compound	space group	case	functional	result
C18H32Cl2N12O4Zn	P-1, #2	-	r2SCAN+rVV10	44 component of the elastic stiffness tensor in Voigt notation 5.2 GPa; 55 component of the elastic stiffness tensor in Voigt notation 8.1 GPa; 66 component of the elastic stiffness tensor in Voigt notation 3.7 GPa; 14 component of the elastic stiffness tensor in Voigt notation -2.2 GPa; 15 component of the elastic stiffness tensor in Voigt notation 5.4 GPa; 16 component of the elastic stiffness tensor in Voigt notation 1.4 GPa
ordered BeSiAs0.5P1.5	C2, #5	Nb incorporated on the Si sublattice	r2SCAN with HSE06 band edges	no. of unpaired e⁻ (charge +1) 0.00; no. of unpaired e⁻ (charge 0) 1; no. of unpaired e⁻ (charge -1) 2